{"formula": "CsLiTeCl6", "sg": "P312, trigonal", "xc": "PBEsol", "cell volume V (9 atoms) [Å³]": 292.3}
{"formula": "zinc-blende HgSe", "sg": "F-43m, cubic", "xc": "LDA", "cell volume V [Å³]": 225.2, "number of atoms in the cell": 8}
{"formula": "BaBePH", "sg": "P3m1, trigonal", "xc": "SCAN+rVV10", "cell volume V [Å³]": 68.77, "number of atoms in the cell": 4}
{"formula": "Pt2PdZn4", "sg": "I4/mmm, tetragonal", "xc": "HSE06", "cell volume V (Z = 2) [Å³]": 219.7, "volume per atom [Å³]": 15.69}
{"formula": "C16 Zr2Ni", "sg": "I4/mcm", "xc": "HISS", "cell volume V [Å³]": 220.4, "number of atoms in the cell": 12}
{"formula": "LiInO2", "sg": "R3m, rhombohedral", "xc": "PET-OMAD-S+D3(BJ) (machine-learned potential)", "cell volume V (hexagonal axes, 12 atoms) [Å³]": 133.7}
{"formula": "Ba2Ni3", "sg": "P-3m1, trigonal", "xc": "HSE06", "cell volume V [Å³]": 139.6, "number of formula units Z": 1}
{"formula": "BaSrSnGe", "sg": "C2, monoclinic", "xc": "PBEsol", "cell volume V (8 atoms) [Å³]": 263.8}
{"formula": "HfNi4As4", "sg": "I4/mmm, tetragonal", "xc": "r2SCAN+rVV10", "cell volume V (18 atoms) [Å³]": 285.5}
{"formula": "Ba2Pt2Pd2Sb3", "sg": "I-4m2, tetragonal", "xc": "OFR2", "cell volume V [Å³]": 449.4, "number of formula units Z": 2}
{"formula": "SiN2", "sg": "Pa-3", "xc": "r2SCAN", "cell volume V [Å³]": 87.58, "number of atoms in the cell": 12, "volume per atom [Å³]": 7.298}
{"formula": "YAgSe2", "sg": "P-3m1", "xc": "HSE06", "cell volume V [Å³]": 96.96, "number of atoms in the cell": 4, "volume per atom [Å³]": 24.24}
{"formula": "RbTlSn2Po6", "sg": "P1, triclinic", "xc": "r2SCAN", "cell volume V (10 atoms) [Å³]": 433.0}
{"formula": "CdSiP2", "sg": "P-4m2, tetragonal", "xc": "r2SCAN+rVV10", "cell volume V [Å³]": 84.16, "number of formula units Z": 1, "volume per atom [Å³]": 21.04}
{"formula": "LuScAl2O6", "sg": "Pmc2_1, orthorhombic", "xc": "r2SCAN", "cell volume V (20 atoms) [Å³]": 192.2}
{"formula": "Ag6MgBr8", "sg": "Fm-3m", "xc": "r2SCAN+rVV10", "cell volume V (60 atoms) [Å³]": 1491}
{"formula": "BeZrSi", "sg": "P6_3/mmc, hexagonal", "xc": "PBEsol", "cell volume V (Z = 2) [Å³]": 85.52, "volume per atom [Å³]": 14.25}
{"formula": "ZrO2", "sg": "I4/mmm, tetragonal", "xc": "r2SCAN", "cell volume V [Å³]": 355.9, "number of formula units Z": 8, "volume per atom [Å³]": 14.83}
{"formula": "Fr4CuBr3", "sg": "Cmmm, orthorhombic", "xc": "PBEsol", "cell volume V (16 atoms) [Å³]": 782.5, "volume per atom [Å³]": 48.91}
{"formula": "Ta2Pt", "sg": "I4/mmm, tetragonal", "xc": "r2SCAN", "cell volume V (Z = 2) [Å³]": 101.3, "volume per atom [Å³]": 16.88}
{"formula": "Li2Cu2NCl", "sg": "Immm, orthorhombic", "xc": "r2SCAN", "cell volume V (Z = 4) [Å³]": 386.5}
{"formula": "BaGe2O3", "sg": "R32, rhombohedral", "xc": "r2SCAN", "cell volume V (hexagonal axes, 18 atoms) [Å³]": 369.7}
{"formula": "C18H13Br", "sg": "P-1", "xc": "r2SCAN+rVV10", "cell volume V (64 atoms) [Å³]": 654.7, "volume per atom [Å³]": 10.23}
{"formula": "AlSb", "sg": "F-43m", "xc": "PET-OMat-S (machine-learned potential)", "cell volume V [Å³]": 241.8, "number of atoms in the cell": 8}
{"formula": "W2ZrPd4Ge2Si2", "sg": "Immm, orthorhombic", "xc": "PET-OMat-S (machine-learned potential)", "cell volume V (Z = 2) [Å³]": 346.4}
{"formula": "LaH2I", "sg": "R-3m", "xc": "PET-OMAD-S+D3(BJ) (machine-learned potential)", "cell volume V (hexagonal axes) [Å³]": 452.1, "number of atoms in the cell": 24}
{"formula": "NbVO2", "sg": "Cmmm, orthorhombic", "xc": "r2SCAN", "cell volume V [Å³]": 274.1, "number of atoms in the cell": 24}
{"formula": "MgZrAuAg", "sg": "F-43m", "xc": "TM", "cell volume V (16 atoms) [Å³]": 295.4}
{"formula": "Ag2ZnSnSe2S2", "sg": "C2", "xc": "r2SCAN+rVV10", "cell volume V (Z = 2) [Å³]": 386.7, "volume per atom [Å³]": 24.17}
{"formula": "C5H4P2O3Se2", "sg": "P-1, triclinic", "xc": "HSE06+D3", "cell volume V [Å³]": 496.9, "number of formula units Z": 2, "volume per atom [Å³]": 15.53}
{"formula": "RbSbBrF3", "sg": "P-1", "xc": "r2SCAN", "cell volume V [Å³]": 270.4, "number of formula units Z": 2}
{"formula": "CsAlO2", "sg": "C2/c, monoclinic", "xc": "r2SCAN", "cell volume V [Å³]": 327.7, "number of atoms in the cell": 16, "volume per atom [Å³]": 20.48}